Calculated properties

rVV10 gives SnVS2Se2 [P-3m1] a compression modulus of 39 GPa.
r2SCAN+U predicts that iron platinum oxide (Fe2Pt2O7) [Fd-3m] (absolute temperature 600 K) has a cutoff frequency for 50% of the phonon heat transport in 100 nm grains of 66 cm⁻¹ and a cutoff frequency for 90% of the phonon heat transport in 100 nm grains of 241 cm⁻¹.
r2SCAN meta-GGA predicts that calcium zinc germanide (CaZn11Ge) [C2/m] has a free-carrier plasma frequency of 5.58 eV, a root-mean-square Fermi velocity of 8.81 ×10⁵ m/s, a product of resistivity and mean free path of 15.1 ×10⁻¹⁶ Ω m², a minimum plasma frequency of 4.94 eV, a max. plasma freq. of 6.60 eV and a best-axis ρλ of 11.3 ×10⁻¹⁶ Ω m².
r2SCAN+rVV10 with HSE06 band edges predicts that monoclinic ZrO2(110) on top of trigonal Te(10-10) has a valence band offset (ZrO2 relative to Te) of -2.50 eV and a conduction band offset (ZrO2 relative to Te) of 2.29 eV.
HSE06 hybrid DFT predicts that cesium phosphide (Cs4P3) [Cmcm] has a maximum absolute local magnetic moment on P (atomic-sphere integration) of 0.13 μ_B.
r2SCAN meta-GGA predicts that molybdenum ruthenium gallium boride (Mo2Ru5GaB2) [P4/mbm] has an imaginary part of the interband dielectric function at 3 eV of 25 and an imaginary part of the interband dielectric function at 5 eV of 12.
r2SCAN meta-GGA gives NbMnCo4 intermetallic [F-43m] a volume-normalised absorption cross-section of a small spherical particle in water over 400–700 nm of 11 μm²/μm³ and a volume-normalised absorption cross-section of a small spherical particle in water over 700–1350 nm of 3.9 μm²/μm³.
r2SCAN+rVV10 predicts that Tl2ReBr2Cl4 [I4/mmm] has a magnitude of the Re spin magnetic moment with spin-orbit coupling of 1.75 μ_B.
r2SCAN meta-GGA gives potassium hafnium oxide (K2Hf2O5) [Pnna] an energy separation ΔE to the next valence band of 0.00 eV.
r2SCAN+rVV10 predicts that Rb3K3Se4S2 [P-62m] has an electron effective mass m* of 0.41 m₀.
r2SCAN meta-GGA predicts that the (0001) surface plane of Mn2Al5 intermetallic [P6_3/mmc] has a surface energy σ of 1.62 J/m².
r2SCAN+rVV10 gives rubidium sodium neptunium chloride (RbNaNpCl6) [P-31c] a minimum neptunium–chlorine bond distance d_min of 2.61 angstrom, a minimum sodium–chlorine bond distance d_min of 2.77 angstrom and a minimum rubidium–chlorine bond distance d_min of 3.23 angstrom.
DFT-LDA predicts that ZnHg3TeSe3 [Cm] has an atomic volume of 27.7 Å3/atom.
HSE06 hybrid DFT gives SiSb [C2/m] a computed minimum direct band gap of 1.21 eV, a computed band gap including spin-orbit coupling of 0.95 eV and a computed minimum direct band gap with spin-orbit coupling of 1.19 eV.
r2SCAN+U shifted to the HSE06 gap predicts that Ba2Mn(BO3)2 [R-3m] has a no(589 nm) of 1.87 and an index of refraction along c at a wavelength of 589 nm of 1.78.
r2SCAN+rVV10 gives EuAt2 [P-3m1] a minimum europium–astatine bond distance d_min of 3.33 angstrom.
r2SCAN meta-GGA predicts that C4H10Cl2N10Zn [C2/c] (at a pressure of 4 GPa) (remark: doubtful) has a directionally averaged hole effective mass (harmonic mean) of 4.915 m₀.
HSE06 hybrid DFT predicts that BaInO6I [P312] (remark: without LO-TO splitting) has a highest phonon wavenumber at q = 0 (without LO–TO splitting) of 722 cm⁻¹.
r2SCAN + spin-orbit coupling predicts that holes in post-perovskite MgGeO3 [Cmcm] has a maximum power factor per unit relaxation time (PF/τ) at 300 K of 34 ×10¹⁰ W/(m K² s), a maximum power factor per unit relaxation time (PF/τ) at 600 K of 66 ×10¹⁰ W/(m K² s) and a maximum power factor per unit relaxation time (PF/τ) at 900 K of 76 ×10¹⁰ W/(m K² s).
r2SCAN with HSE06 band edges predicts that a N dopant on a Se site in calcium selenogallate [Fddd] (Wyck. 32h, x/a = 0.0, y/b = 0.09, z/c = 0.25, allowed chemical potentials that minimize the defect's E_f) (remark: further charges may be stable) has a ΔEf(q = 0) with the Fermi energy at the VBM of 2.95 eV and a ΔEf(q = -1) with the Fermi energy at the VBM of 3.67 eV.
derived from AMSET without the carriers' screening of phonons (r2SCAN's bands fitted to HSE06's, with spin-orbit coupling), and from the phonons' Boltzmann equation (r2SCAN+rVV10) gives AgZnAuSiTe4 [I-4] (temperature: 300) a peak n-type ZT at 300 K with the calculated lattice thermal conductivity of 0.34.
r2SCAN+rVV10 gives thallium cerium neptunium selenide (Tl3Ce3NpSe8) [R-3m] an electron effective mass m* of 7.00 m₀.
r2SCAN+U shifted to the HSE06 gap predicts that titanium oxide (Ti11O18) [P1] has a refractive index extrapolated to infinite wavelength of 2.57, an electronic part of the relative permittivity (εel) of 6.62, a refractive index at 589 nm of 2.65, a birefringence Δn at long wavelengths of 0.171, a birefringence Δn at 589 nm of 0.438 and an energy at which direct absorption first reaches 1 per micrometre of 1.57 eV.
r2SCAN+rVV10 predicts that bismuth chromium selenide (BiCrSe2) [R-3m] has a free-carrier plasma frequency of 4.47 eV, a root-mean-square Fermi velocity of 11.4 ×10⁵ m/s, a product of resistivity and mean free path of 28.1 ×10⁻¹⁶ Ω m², a minimum plasma frequency of 0.93 eV, a max. plasma freq. of 5.44 eV and a best-axis ρλ of 19.1 ×10⁻¹⁶ Ω m².
r2SCAN meta-GGA predicts that Fe8NiRh7 [Pm-3m] has a net spin moment of 2.14 Bohr magnetons per atom.
r2SCAN + spin-orbit coupling gives scandium rhodium aluminum boride (Sc2Rh5AlB2) [P4/mbm] (remark: The undoped crystal's own electrons and holes change the coefficient by 10 μV/K or more up to 10²¹ per cm³ at 300 K, up to 10²¹ at 600 K and up to 10²¹ at 900 K, and the second set's often at heavier doping and lower temperature too. Those values hang on the overlap, and on giving electrons and holes the same relaxation time. r2SCAN can close a real gap. HSE06 gives these bands no gap) an undoped Seebeck coefficient at 300 K in the density-of-states scattering model of -3 μV K⁻¹, an undoped Seebeck coefficient at 600 K in the density-of-states scattering model of -16 μV K⁻¹ and an undoped Seebeck coefficient at 900 K in the density-of-states scattering model of -20 μV K⁻¹.
r2SCAN meta-GGA gives Sr2Zn2O2TeSe [P3m1] an rms displacement of Te along c at 298 K of 0.100 angstrom, a u_rms,⊥c(Te, 298 K) of 0.098 angstrom, an rms displacement of Se along c at 298 K of 0.098 angstrom and a u_rms,⊥c(Se, 298 K) of 0.094 angstrom.
HSE06 hybrid DFT predicts that Cu2GaTe2Se [Cc] has a computed band gap including spin-orbit coupling of 0.00 eV.
DFT (PBEsol) gives Sn2SSe [I41/amd] an E_f of -0.45 eV/atom.
r2SCAN meta-GGA gives BaBeSiO4 [Cm] an E_above_hull of 8 meV atom⁻¹, a cohesive energy (E_coh) of 6.31 eV/atom and a crystal density of 4.14 g/cm3.
DFT (PBEsol) predicts that Ga5AlB2N8 [P3m1] (at a pressure of 12 GPa) has an atomic volume of 9.4 Å3/atom.
DFT (PBEsol) gives lanthanum tin oxide (La6Sn3O2) [I4/mmm] (ε_biax = +2.4% in the (001) plane) an atomic volume of 29.0 Å3/atom.